DFT results

Q: What does r²SCAN give for F3Mo2P3 (Cmmm)?
A: The conventional cell volume (Z = 2) is 323.6 Å³.